Calculated properties

DFT-r2SCAN gives the 193Ir Mössbauer resonance in NiRh3Ir in No. 2 an Ir Mössbauer shift δ (w.r.t. Ir metal) of 0.73 mm/s.

DFT-r2SCAN predicts that the 193Ir Mössbauer resonance in Ag2HgIrF8 in No. 10 has an Ir Mössbauer shift δ (w.r.t. Ir metal) of -1.76 mm/s.

DFT-r2SCAN predicts that the 193Ir Mössbauer spectrum of La2IrSi3 in P6/mmm has an Ir Mössbauer shift δ (w.r.t. Ir metal) of 0.78 mm/s.

DFT-r2SCAN predicts that the 193Ir Mössbauer spectrum of Sc3Ir2Zn3 in P-62m has an Ir Mössbauer shift δ (w.r.t. Ir metal) of 2.10 mm/s.

DFT-r2SCAN gives the 193Ir Mössbauer resonance in In7IrVO8 in No. 216 an Ir Mössbauer shift δ (w.r.t. Ir metal) of -0.52 mm/s.

DFT-r2SCAN gives the 193Ir Mössbauer spectrum of Ca2Rh3IrSi4 in P-4m2 an Ir Mössbauer shift δ (w.r.t. Ir metal) of 0.27 mm/s.

DFT-r2SCAN predicts that the 193Ir Mössbauer spectrum of Sr8IrIn2 in C2/m has an Ir Mössbauer shift δ (w.r.t. Ir metal) of 1.70 mm/s.

DFT-r2SCAN predicts that the 193Ir Mössbauer resonance in Li2TiIr2ZnGa2 in No. 115 has an Ir Mössbauer shift δ (w.r.t. Ir metal) of 0.95 mm/s.

DFT-r2SCAN gives the 193Ir Mössbauer resonance in Mg4IrAu3 in No. 123 an Ir Mössbauer shift δ (w.r.t. Ir metal) of -0.34 mm/s.

DFT-r2SCAN predicts that the 193Ir Mössbauer resonance in IrPt3Sn4 in No. 10 has an Ir Mössbauer shift δ (w.r.t. Ir metal) of -0.34 mm/s.

DFT-r2SCAN predicts that the 193Ir Mössbauer resonance in Mg13Ir in No. 12 has an Ir Mössbauer shift δ (w.r.t. Ir metal) of -0.16 mm/s.

DFT-r2SCAN gives the 193Ir Mössbauer resonance in SrIrCu3 in No. 63 an Ir Mössbauer shift δ (w.r.t. Ir metal) of 1.33 mm/s.

DFT-r2SCAN predicts that the 193Ir Mössbauer resonance in Mn2IrSi in No. 119 has an Ir Mössbauer shift δ (w.r.t. Ir metal) of 0.21 mm/s.

DFT-r2SCAN gives the 193Ir Mössbauer resonance in SrIrIn3 in No. 74 an Ir Mössbauer shift δ (w.r.t. Ir metal) of -0.54 mm/s.

DFT-r2SCAN predicts that the 193Ir Mössbauer resonance in UIrGa5 in No. 123 has an Ir Mössbauer shift δ (w.r.t. Ir metal) of 0.01 mm/s.

DFT-r2SCAN gives the 193Ir Mössbauer spectrum of CoRh9Ir2 in P4/mmm an Ir Mössbauer shift δ (w.r.t. Ir metal) of 0.68 mm/s.

DFT-r2SCAN predicts that the 193Ir Mössbauer resonance in LaIrZnGe2 in No. 119 has an Ir Mössbauer shift δ (w.r.t. Ir metal) of -0.48 mm/s.

DFT-r2SCAN gives the 193Ir Mössbauer resonance in MgHfIr4Zn2 in No. 123 an Ir Mössbauer shift δ (w.r.t. Ir metal) of -0.41 mm/s.

DFT-r2SCAN predicts that the 193Ir Mössbauer spectrum of MoNi8Ir2 in P-1 has an Ir Mössbauer shift δ (w.r.t. Ir metal) of 1.09 mm/s.

DFT-r2SCAN predicts that the 193Ir Mössbauer spectrum of MnIrSi in P-62m has an Ir Mössbauer shift δ (w.r.t. Ir metal) of -0.06 mm/s.

r2SCAN+rVV10 predicts that the 193Ir Mössbauer resonance in Sr6RhIr in No. 12 has an Ir Mössbauer shift δ (w.r.t. Ir metal) of 2.77 mm/s.

DFT-r2SCAN gives the 193Ir Mössbauer resonance in FeIrZn in No. 44 an Ir Mössbauer shift δ (w.r.t. Ir metal) of 0.04 mm/s.

r2SCAN+rVV10 predicts that the 193Ir Mössbauer resonance in K3IrBr6 in No. 14 has an Ir Mössbauer shift δ (w.r.t. Ir metal) of -2.07 mm/s.

DFT-r2SCAN gives the 193Ir Mössbauer resonance in Mg2Ir2Zn3 in No. 12 an Ir Mössbauer shift δ (w.r.t. Ir metal) of 0.43 mm/s.

DFT-r2SCAN gives the 193Ir Mössbauer spectrum of RhIrSi in F-43m an Ir Mössbauer shift δ (w.r.t. Ir metal) of -0.17 mm/s and an electric quadrupole splitting at the iridium nucleus of 0.00 mm/s.

DFT-r2SCAN predicts that the 193Ir Mössbauer spectrum of ScTiIrZn in F-43m has an Ir Mössbauer shift δ (w.r.t. Ir metal) of 1.91 mm/s and an electric quadrupole splitting at the iridium nucleus of 0.00 mm/s.

DFT-r2SCAN predicts that the 193Ir Mössbauer resonance in LaIrP2 in No. 166 has an Ir Mössbauer shift δ (w.r.t. Ir metal) of -0.26 mm/s.

DFT-r2SCAN predicts that the 193Ir Mössbauer resonance in Mg2IrCu3 in No. 166 has an Ir Mössbauer shift δ (w.r.t. Ir metal) of 0.48 mm/s.